Calculated properties

* NaZnCrCl6 (space group P-31c): r²SCAN+U atomic volume 22.7 A^3/atom